- LaFeGa in C2/m, No. 12: r²SCAN volume of the conventional unit cell 259.1 Å³, number of formula units Z 4
- GaAl2BAs4 in R3m: r²SCAN+SOC volume of the conventional unit cell (hexagonal axes, 24 atoms) 494.7 Å³
- NaMoSO in R3m, No. 160: PBEsol volume of the conventional unit cell (hexagonal axes) 160.5 Å³, number of formula units Z 3
- Zn2GeO4 in P4122, No. 91: r²SCAN volume of the conventional unit cell 290.9 Å³, number of formula units Z 4
- LiAgAl2S4 in I-4: PBEsol volume of the conventional unit cell (16 atoms) 321.7 Å³
- PdPt2Bi2Te2 in R3m, No. 160: r²SCAN+rVV10 volume of the conventional unit cell (hexagonal axes, 21 atoms) 509.5 Å³
- RhCo5Ni in Cm: SevenNet-l3i5 (machine-learned potential) volume of the conventional unit cell 160.9 Å³, number of atoms in the cell 14
- Zn2PSb3 in Cmc21, No. 36: r²SCAN volume of the conventional unit cell 657.9 Å³, number of formula units Z 4
- ordered Sc0.25Ga0.25Al0.5N in P2/m, No. 10: PET-OMat-S (machine-learned potential) volume of the conventional unit cell (8 atoms) 76.55 Å³
- cubic perovskite LaGaO3: optB88-vdW volume of the conventional unit cell (5 atoms) 60.30 Å³
- Ta3NiO8 in Cm, No. 8: HSE06 volume of the conventional unit cell (24 atoms) 311.3 Å³, volume per atom 12.97 Å³
- Cu2O in P43212: r²SCAN volume of the conventional unit cell (Z = 4) 153.4 Å³
- TiNbAlC in P-3m1, No. 164: PBEsol volume of the conventional unit cell (16 atoms) 223.2 Å³, volume per atom 13.95 Å³
- TaNbC2 in P-6m2, No. 187: PBE volume of the conventional unit cell 46.52 Å³, number of formula units Z 1
- BaPbTiSnO6 in Pmmm, No. 47: PBEsol volume of the conventional unit cell 130.4 Å³, number of atoms in the cell 10
- InAlAsSb in R3m: LDA volume of the conventional unit cell (hexagonal axes, 12 atoms) 334.8 Å³
- ScTi3Bi2P2 in P3m1, No. 156: PET-MAD-S 1.6 (machine-learned potential) volume of the conventional unit cell 156.3 Å³, number of atoms in the cell 8, volume per atom 19.54 Å³
- LaY in P63/mmc, No. 194: r²SCAN volume of the conventional unit cell 139.0 Å³, number of formula units Z 2
- NaAsTe2 in C2: r²SCAN+rVV10 volume of the conventional unit cell 481.0 Å³, number of formula units Z 4
- CsSr4YAs4 in Cc, No. 9: r²SCAN volume of the conventional unit cell (80 atoms) 2665 Å³, volume per atom 33.31 Å³
- Co2PdTe6 in P-31m, No. 162: r²SCAN+rVV10 volume of the conventional unit cell 207.9 Å³, number of formula units Z 1
- Ge3SiO8 in Cc, No. 9: PBE volume of the conventional unit cell 446.7 Å³, number of formula units Z 4, volume per atom 9.306 Å³
- ZnCrP2S6 in P21, No. 4: r²SCAN+rVV10 volume of the conventional unit cell 398.6 Å³, number of atoms in the cell 20
- Li2SrNi2N2 in Cmmm, No. 65: r²SCAN+rVV10 volume of the conventional unit cell 184.0 Å³, number of atoms in the cell 14
- Rb3SbTe4 in R3c: r²SCAN+rVV10 volume of the conventional unit cell (hexagonal axes) 1995 Å³, number of atoms in the cell 48
- Si3C5 in P-43m, No. 215: r²SCAN volume of the conventional unit cell (Z = 1) 73.28 Å³
- KFeScS3 in P21/m, No. 11: r²SCAN volume of the conventional unit cell (Z = 2) 279.0 Å³
- In3AlN3Sb in P3m1, No. 156: PBEsol volume of the conventional unit cell (8 atoms) 141.4 Å³
- NbGaAl2 in I4/mmm, No. 139: r²SCAN volume of the conventional unit cell 126.2 Å³, number of formula units Z 2
- Ga4SiGe3P4 in Cm, No. 8: PET-MAD-S 1.6 (machine-learned potential) volume of the conventional unit cell 502.0 Å³, number of formula units Z 2
- Y2OsO6 in P42/mnm, No. 136: r²SCAN volume of the conventional unit cell (Z = 2) 242.6 Å³, volume per atom 13.48 Å³
- Mg3ZnCd4S8 in Pm, No. 6: LDA volume of the conventional unit cell 360.5 Å³, number of formula units Z 1